First-principles data

| Compound | Space group | System | Method | Remark | Result |
|---|---|---|---|---|---|
| platinum tetrafluoride (PtF₄) | I4₁md | uniaxially strained by +1.5% along [110] | HSE06 | - | calculated VBM–CBM gap 3.4 eV |
| melt-quenched amorphous Fe₈₀Ta₆B₅P₉ (at.%) | - | - | r2SCAN | a learned potential made the glass | density ρ 8.178 g cm⁻³; CN_avg 12.4; mean bond distance 2.573 Å; per-atom formation energy -0.00670 eV/atom |
| Nb₃Fe₈Ni | R3m | - | r2SCAN | - | volume per atom 13 Å³ per atom |
| Gd₂MnCrO₆ | P2₁/c | - | r²SCAN+U | - | volume per atom 11 Å³ per atom |
| Zr₅O₂ | C2/c | - | r2SCAN | - | Zr 4d partial density of states at the Fermi level per eV per Zr atom 0.42; O 2p partial density of states at the Fermi level per eV per O atom 0.029 |
| trigonal barium zincate (101̄0) with a trigonal lanthanum oxide (0001) overlayer | - | - | r²SCAN+rVV10 | - | work of separation (WoS) 1.19 J/m2; minimum interfacial distance 1.94 Å; potential step due to the interface dipole -0.234 eV |
| titanium borate (TiBO₃) | C2/c | - | r²SCAN+U | - | % change in a per 1% change in cell volume 0.22; percent change in lattice parameter b per 1% change in volume 0.23; percent c-axis strain at 1% volumetric strain 0.50 |
| Y₃Pd₄P₄ | Immm | - | r2SCAN | - | shear modulus μ 33.0 GPa; elastic modulus (E) 89.4 GPa; transverse contraction ratio 0.36; density ρ 7.09 g cm⁻³; modulus of hydrostatic compression 76.5 GPa; universal anisotropy index A^U 23 |
| La₅GaSe₈ | I4̄ | - | r²SCAN+rVV10 and r²SCAN | - | maximum thickness-shear-mode (TSM) coupling coefficient k² 8.0 %; maximum effective transverse piezoelectric coefficient e31,f 1.04 C m⁻²; largest energy harvesting figure of merit e31,f²/ε 3.9 GPa |
| Sm₃Cu₃Sb₄ | I4̄3d | - | r2SCAN | - | minimum Cu–Sb interatomic distance 2.68 Å; minimum Sm–Cu interatomic distance 2.96 Å |
| Cd₃HgZn₂S₆ | P3m1 | - | PBEsol | - | compression modulus 65 GPa |
| Ca₃Ni₂Zn₂P₄ | P3̄m1 | - | r2SCAN | - | shear modulus μ 49 GPa; elastic modulus (E) 124 GPa |
| cubic strontium chloride (110)/monoclinic Ba₃As₁₄(010) interface | - | - | r²SCAN+rVV10 with HSE06 band edges | - | band offset VBM(film) − VBM(substrate) -2.89 eV; band offset CBM(film) − CBM(substrate) 2.00 eV |
| Al₄P₃As | Pmm2 | substitutional Ga on the Al site (Ga_{Al}) (next to 4 P), 1 out of 16 | HISS | - | calculated width of the largest electronic gap close to EF 2.352 eV; calculated E_LUMO − E_HOMO 2.352 eV |
| ilmenite-type magnesium metastannate | R3̄ | - | an optimally tuned hybrid (PBE-based, with a spin-orbit correction) | - | calculated difference between the minimum direct gap and the fundamental gap with the optimally tuned hybrid functional 0.22 eV |
| Na₃Bi₂CrSe₆ | C2/m | - | r²SCAN+rVV10 | - | density-of-states mass of conduction electrons 1.6 m0; 300 K effective density of conduction-band states NC 4.9e+19 cm^-3; CB1–CB2 separation within the CBM spin channel 0.23 eV; spin splitting between the conduction band edges 0.68 eV; hole eff. mass 1.0 m0; density-of-states mass md* for holes 1.8 m0 |
| TiV₆Mo₅ | Cmmm | - | r2SCAN | - | Drude plasma energy ħΩ_p 5.48 eV; Fermi velocity vF (rms) 4.38 ×10⁵ m/s; ρ0 × λ 8.00 ×10⁻¹⁶ Ω m²; ωp,min 4.81 eV; ωp,max 6.25 eV; ρ × λ (best axis) 6.23 ×10⁻¹⁶ Ω m² |
| CuGaBr₄ | P4̄2c | - | r²SCAN+rVV10 | - | volume per atom 28 Å³ per atom |
| YFe₂C₆ | P6/mmm | constrained to the YFe₂O₆ lattice | PBEsol | - | average nearest-neighbor distance 1.722 Å; average nearest-neighbor distance at the 2-coordinate C site 1.815 Å |
| Cu2NiSiO5 | C2/m | - | r²SCANh | - | r2SCANh band gap 2.67 eV; offset of the lowest direct bandgap above the fundamental bandgap with the r2SCANh hybrid functional 0.03 eV |
| YbIrIn₅ | P4/mmm | - | r2SCAN | - | shear modulus μ 38.8 GPa; elastic modulus (E) 99.3 GPa; transverse contraction ratio 0.28; density ρ 9.75 g cm⁻³; modulus of hydrostatic compression 74.6 GPa; universal anisotropy index A^U 0.18 |
| CH₄P₂O | P4̄2₁m | pressurized to 3 GPa | HSE06+D3(BJ) | - | conduction-band effective mass 0.98 m0 |
| La6WO12 | R-3 | - | r²SCAN0 | - | calculated VBM–CBM gap 5.7 eV |
| BaSnTeO6 | P312 | - | r2SCAN | - | average second-order on-site IFC of Ba atoms 84 N/m; average second-order on-site IFC of Sn atoms 442 N/m; average second-order on-site IFC of Te atoms 735 N/m; average second-order on-site IFC of O atoms 226 N/m |